Computed values

crystal, symmetry, system, experiment, functional, calculated VBM–CBM gap [eV]
La5SbSe4, "Immm, No. 71", -, -, HSE06, 0.0
CoHgBr4, "P-42c, No. 112", -, -, HSE06, 2.9
MgCaSrAs2, "Cmc21, No. 36", -, -, HSE06, 1.5
γ-CuBr, "F-43m, No. 216", at 1.5 GPa, "CuBr (cubic (Td), F-43m) at ambient pressure: band gap = 3.08 eV (single crystal, direct)", DD-r2SCANH, 1.8
CoFeLaP2, "I-4m2, No. 119", -, -, r2SCAN, 0.0
CuAl, P4/mmm, -, "CuAl (C2/m): band gap = 0 eV (metallic, no gap)", r2SCAN, 0.0
SnNiCaN2, "R3m, No. 160", no spin, -, r2SCAN, 0.0
MgRh5, R32, at 3 GPa, -, HSE06, 0.0